First-principles data

According to BEEF-vdW, LiMnSbO (Pmma, orthorhombic) has a volume of the unit cell (Z = 2) of 134.2 Å³.
At the PET-OMat-S+D3(BJ) (machine-learned potential) level, SiP (silicon phosphide) (P-3m1, trigonal) shows a unit cell volume of 77.11 Å³ and a number of atoms in the cell of 4.
According to DFT-PBEsol, YC (yttrium monocarbide) (F-43m, cubic) has a unit-cell volume of 156.6 Å³, a number of atoms in the cell of 8 and a volume per atom of 19.57 Å³.
At the DFT-r2SCAN level, strontium calcium chloride (SrCa3Cl8) (Pm-3m, cubic) shows a unit-cell volume of 311.2 Å³ and a number of formula units Z of 1.
At the DFT-r2SCAN level, Ti2N2IBr (Pmm2, orthorhombic) shows a volume of the unit cell (6 atoms) of 121.9 Å³ and a volume per atom of 20.32 Å³.
At the DFT-PBEsol level, K3TlBr4 (Pm-3m) shows a volume of the unit cell of 281.5 Å³ and a number of atoms in the cell of 8.
At the DFT-HSE06 level, BaWNF5 (Cm) shows a unit cell volume of 251.2 Å³ and a number of atoms in the cell of 16.
According to DFT-PBEsol, Ti8Al2CN3O2 (Cm, monoclinic) has a unit cell volume of 361.5 Å³, a number of formula units Z of 2 and a volume per atom of 11.30 Å³.
At the DFT-PBEsol level, CoPdNi2Si8 (Cm) shows a volume of the conventional unit cell (Z = 2) of 323.4 Å³.
At the DFT-r2SCAN level, Pd2P2O7 (palladium pyrophosphate) (C2/c, monoclinic) shows a unit cell volume (Z = 4) of 557.5 Å³ and a volume per atom of 12.67 Å³.
At the r2SCAN+rVV10 level, MgInGaTe2Se2 (C2, monoclinic) shows a cell volume of 418.9 Å³, a number of formula units Z of 2 and a volume per atom of 29.92 Å³.
According to PET-OMAD-S (machine-learned potential), ZrO2 (P42/nmc) has a cell volume of 66.50 Å³ and a number of atoms in the cell of 6.
According to DFT (LDA), titanium platinum germanide (TiPtGe) (P6_3mc, hexagonal) has a volume of the conventional unit cell of 93.15 Å³ and a number of atoms in the cell of 6.
At the MS-B86bl level, intermetallic TiTaCo5Pt (Pmm2, orthorhombic) shows a unit cell volume of 96.22 Å³ and a number of atoms in the cell of 8.
At the r2SCAN+rVV10 level, mitrofanovite Pt3Te4 shows a conventional cell volume (hexagonal axes, Z = 3) of 497.5 Å³.
According to DFT-r2SCAN, La5YF18 (C2) has a unit cell volume of 639.8 Å³ and a number of atoms in the cell of 48.
According to r2SCAN+rVV10, germanane (germanium monohydride) (P-3m1, trigonal) has a cell volume of 68.56 Å³ and a number of atoms in the cell of 4.
According to DFT-PBEsol, scandium molybdenum oxide (Sc2MoO6) (I-42m, tetragonal) has a volume of the conventional unit cell (18 atoms) of 215.3 Å³ and a volume per atom of 11.96 Å³.
According to DFT-PBEsol, Ca4Zn (I4/m) has a unit-cell volume of 335.5 Å³, a number of formula units Z of 2 and a volume per atom of 33.55 Å³.
According to SG4, titanium tantalum vanadium carbide (Ti2TaVC4) (R-3m, rhombohedral) has a unit cell volume (hexagonal axes) of 236.8 Å³ and a number of atoms in the cell of 24.
At the DFT-PBEsol level, Cd5S2Te3 (R-3m, rhombohedral) shows a cell volume V (hexagonal axes) of 720.5 Å³ and a number of atoms in the cell of 30.
At the DFT-r2SCAN level, intermetallic Dy2Pd4InBi (P4/mmm, tetragonal) shows a unit cell volume of 158.0 Å³, a number of atoms in the cell of 8 and a volume per atom of 19.75 Å³.
According to DFT-PBEsol, iron nickel boride (FeNiB2) (Pmc2_1, orthorhombic) has a unit cell volume of 61.41 Å³, a number of atoms in the cell of 8 and a volume per atom of 7.677 Å³.
At the DFT-PBEsol level, intermetallic CaCd2La (Fm-3m, cubic) shows a unit cell volume of 445.8 Å³ and a number of formula units Z of 4.
At the DFT-r2SCAN level, layered hexagonal AlN (P63/mmc) shows a volume of the conventional unit cell (4 atoms) of 38.73 Å³.
At the DFT (LDA) level, hexagonal rhodium monoboride shows a cell volume (Z = 2) of 39.25 Å³.
At the OFR2 level, yttrium rhodium silicide (Y2Rh3Si) (R-3m, rhombohedral) shows a conventional cell volume (hexagonal axes, Z = 3) of 304.6 Å³.
According to DFT-PBEsol, V2O5 (P-1) (remark: doubtful: it relaxed to a cell whose proportions differ from the given one's by over 8%) has a volume of the conventional unit cell (7 atoms) of 88.71 Å³.
At the DFT-r2SCAN level, intermetallic CaCu2Ga (R-3m, rhombohedral) shows a cell volume V (hexagonal axes, 12 atoms) of 227.1 Å³.
According to r2SCAN+rVV10, cesium manganese americium selenide (CsMnAmSe3) (Cmcm, orthorhombic) has a conventional cell volume of 751.0 Å³ and a number of formula units Z of 4.
At the HSEsol level, potassium bismuth gold chloride (K24Bi7AuCl48) (P-1, triclinic) shows a unit-cell volume (Z = 1) of 2494 Å³.
At the PET-OMat-S (machine-learned potential) level, intermetallic Ti3NiRh2 (P4/mmm, tetragonal) shows a cell volume V (Z = 1) of 86.95 Å³.